[r²SCAN] anatase TiO₂ (I4₁/amd): cell volume V = 136.8 Å³, number of atoms in the cell = 12